Simulation summary

- CGe (space group P6<sub>3</sub>/mmc): WC unit cell volume (4 atoms) 42.18 Å³, volume per atom 10.54 Å³
- CrMnP<sub>2</sub>Sr (space group I-4m2): r2SCAN unit cell volume 192.6 Å³, number of formula units Z 2, volume per atom 19.26 Å³
- HfN<sub>4</sub>Zr<sub>3</sub> (space group R-3m): r2SCAN unit cell volume (hexagonal axes) 286.6 Å³, number of atoms in the cell 24, volume per atom 11.94 Å³
- β-Cu<sub>3</sub>Ti: EAM (force field) unit cell volume 106.1 Å³, number of atoms in the cell 8
- AgO<sub>2</sub>Sr (space group C2/m): MACE-MPA-0 (machine-learned potential) unit cell volume 257.6 Å³, number of atoms in the cell 16, volume per atom 16.10 Å³
- Cu2MgSnS4 (space group I-42m): HSE06 unit cell volume (16 atoms) 334.6 Å³, volume per atom 20.91 Å³
- V7Si (space group I4/mmm): LDA unit cell volume 199.9 Å³, number of formula units Z 2, volume per atom 12.49 Å³
- 6H-SiC (space group P63mc): r2SCAN unit cell volume (Z = 6) 123.9 Å³, volume per atom 10.32 Å³
- A-type Y2O3 (space group P-3m1): r²SCAN+D3(BJ)-ATM unit cell volume (5 atoms) 67.18 Å³, volume per atom 13.44 Å³
- Cu<sub>2</sub>GePbSe<sub>4</sub> (space group I-4): PET-OMat-S+D3(BJ) (machine-learned potential) unit cell volume 400.0 Å³, number of atoms in the cell 16
- CoCrGe (space group P6<sub>3</sub>/mmc): PBEsol unit cell volume (Z = 2) 70.87 Å³
- Mg4Au2Sn (space group R-3m): r2SCAN unit cell volume (hexagonal axes, 21 atoms) 438.5 Å³, volume per atom 20.88 Å³
- HKS (space group R3m): PBEsol unit cell volume (hexagonal axes, 9 atoms) 201.0 Å³
- Eu3Bi2 (space group P-3m1): SevenNet-0 (machine-learned potential) unit cell volume 192.1 Å³, number of atoms in the cell 5
- O<sub>7</sub>SSi<sub>2</sub> (space group P4<sub>1</sub>2<sub>1</sub>2): HSE06 unit cell volume 602.8 Å³, number of atoms in the cell 40, volume per atom 15.07 Å³
- Nb5WPtAl (space group Pmm2): BEEF-vdW unit cell volume (8 atoms) 137.7 Å³
- CsRbLi2SSe (space group Amm2): PET-MAD-S 1.6+D3(BJ) (machine-learned potential) unit cell volume (12 atoms) 411.5 Å³
- AgAlNa<sub>4</sub>Sn<sub>2</sub> (space group C2/m): PET-OMAD-S (machine-learned potential) unit cell volume 415.8 Å³, number of formula units Z 2, volume per atom 25.99 Å³
- AlNiZn (space group P4<sub>2</sub>/mmc): AM05 unit cell volume 87.43 Å³, number of formula units Z 2, volume per atom 14.57 Å³
- BaLu2F8 (space group C2/m): r2SCAN unit cell volume 296.8 Å³, number of formula units Z 2, volume per atom 13.49 Å³
- ZnGa2GeO6 (space group P-3m1): r²SCAN+D3(BJ) unit cell volume (Z = 1) 109.6 Å³, volume per atom 10.96 Å³
- RhTeY (space group P6<sub>3</sub>mc): r²SCAN+rVV10 unit cell volume 129.3 Å³, number of atoms in the cell 6, volume per atom 21.55 Å³
- Ni<sub>7</sub>Pd<sub>2</sub> (space group P-31m): PET-OMat-S (machine-learned potential) unit cell volume 107.3 Å³, number of formula units Z 1, volume per atom 11.92 Å³
- MoW2N3 (space group I4/mmm): PBEsol unit cell volume (12 atoms) 121.9 Å³